Simulation summary

AgAuCaSi2 in I-4m2, tetragonal
functional: DFT-r2SCAN
modulus of elasticity in shear: 44.8 GPa
Young's modulus E: 116 GPa
Poisson coefficient: 0.30
density: 7.06 g/cm^3
bulk modulus: 94.8 GPa
elastic anisotropy index Aᵁ: 0.29

chromium antimony trisulfide in Pnma, orthorhombic
functional: r2SCAN+rVV10
rms displacement of Cr along the a axis at 298 K: 0.082 angstrom
rms displacement u_rms of Cr along [010] at T = 298 K: 0.075 angstrom
rms displacement of Cr along c at 298 K: 0.085 angstrom
rms displacement of Sb along the a axis at 298 K: 0.103 angstrom
rms displacement u_rms of Sb along [010] at T = 298 K: 0.088 angstrom
rms displacement of Sb along c at 298 K: 0.138 angstrom

GaPt2Sn in P-6m2, hexagonal
functional: DFT-r2SCAN
real part of the dielectric constant at a wavelength of 633 nm: -9.9
imaginary part of the dielectric constant at a wavelength of 633 nm: 12

YGaTe3 in Cmc21
functional: rev-vdW-DF2
volume: 34 A^3/atom

AsSb2Te2 in C2/m, monoclinic
functional: r2SCAN+D3(BJ)
volume: 30 A^3/atom

CrO8P2Sr in P-1, triclinic
functional: r2SCAN+U
principal component of the electric field gradient at the strontium site: -4.19 ×10²¹ V/m²
EFG asymmetry parameter η at the Sr site: 0.80
magnitude of CQ(Sr): 30.9 MHz
highest Sr NQR frequency: 4.87 MHz
principal component of the electric field gradient at the chromium site: 6.90 ×10²¹ V/m²
EFG asymmetry parameter η at the Cr site: 0.40

Cu2GeTe2Se in Imm2
functional: r2SCAN+rVV10
volume: 25 A^3/atom

CAuClSe in Cmcm, -1.5% biaxial strain in the (010) plane
functional: HSE06+BSE
binding energy E_bind of the lowest momentum-direct exciton: 1.160 eV
lowest bright exciton energy: 2.124 eV

CHfSnTi2 in P4/mmm, tetragonal
functional: DFT-r2SCAN
principal component of the electric field gradient at the hafnium site: -50.4 ×10²¹ V/m²
EFG asymmetry parameter η at the Hf site: 0.02
magnitude of CQ(Hf): 4110 MHz
highest Hf NQR frequency: 881 MHz
principal component of the electric field gradient at the titanium site: -11.8 ×10²¹ V/m²
EFG asymmetry parameter η at the Ti site: 0.32

Al3Cs2F12Li in R-3m, rhombohedral, Ba-for-Cs substitution
functional: r2SCAN with HSE06 band edges
N_unpaired (q = +1): 0.00
N_unpaired (q = 0): 1

B4Co4La3N3 in I4/mmm, tetragonal
functional: DFT-r2SCAN
magnetic moment: 0.0 μB/atom

ordered Rb0.8Cs0.2I in Immm, orthorhombic
functional: PET-OMat-S+D3(BJ) (machine-learned potential)
formation enthalpy: -1.8 eV/atom

InS2Te in R-3m, rhombohedral
functional: r2SCAN+rVV10
modulus of elasticity in shear: 10.1 GPa
Young's modulus E: 28.7 GPa
Poisson coefficient: 0.43
density: 5.06 g/cm^3
bulk modulus: 60.1 GPa
elastic anisotropy index Aᵁ: 27

MnNaO4Rb2 in P2_1/m, monoclinic, at 300 kelvin
functional: r2SCAN+U
lattice thermal conductivity (kL): 0.74 W/mK
κL (isotopically pure): 0.74 W/mK
κ_lat (grain size 100 nm): 0.68 W/mK
thermal diffusivity of the lattice: 0.37 mm²/s
heat capacity at constant volume (Cv): 1.98 MJ/(m³ K)
heat-capacity-weighted mean anharmonic linewidth relative to frequency (%): 7.8

AuSnSb in P4222
functional: optPBE-vdW
density of electronic states g(E) within roughly 0.4 eV on either side of the Fermi level: 0.435 states/eV per atom

Au3Ga2Zn in Pmmn, orthorhombic
functional: DFT-r2SCAN
width of the hyperbolic region: 0.00 eV
mean interband ε″ (800–2500 nm): 49